Computed values

According to PBEsol, Ti2NbGaH (P4/mmm) has a formation energy from the elements of -0.41 eV atom⁻¹. At the r2SCAN level, AgMn(SeO4)2 (C2/m) shows a formation energy from the elements of -0.89 eV atom⁻¹. At the revTPSS level, V5Pd (P4/mmm) (remark: doubtful: it includes the strain energy of another functional's geometry) shows a formation energy from the elements of -0.08 eV atom⁻¹. According to r2SCAN+rVV10, LaLuTe3 (Pnma) has a formation energy from the elements of -1.71 eV atom⁻¹. According to r2SCAN+rVV10, NiBBi (P-1) has a formation energy from the elements of -0.08 eV atom⁻¹. At the HSE06 level, YCoAlGa (Cmc21) shows a formation energy from the elements of -0.43 eV atom⁻¹. According to r2SCANh, Sr4Nb2O9 (P63/m) has a formation energy from the elements of -3.19 eV atom⁻¹. According to r2SCAN+rVV10, K3Cu2NpCl9 (C2/m) has a formation energy from the elements of -1.80 eV atom⁻¹. At the MACE-MPA-0 (machine-learned potential) level, TaAl5 (R32) shows a formation energy from the elements of -0.20 eV atom⁻¹. At the r2SCAN+U level, LaCoF5 (C2/c) shows a formation energy from the elements of -3.49 eV atom⁻¹. At the PBEsol level, Ti3Sb (Pm-3n) shows a formation energy from the elements of -0.44 eV atom⁻¹. According to r2SCAN, Zr2SeS (P42/mmc) (without spin polarization) has a formation energy from the elements of -1.47 eV atom⁻¹.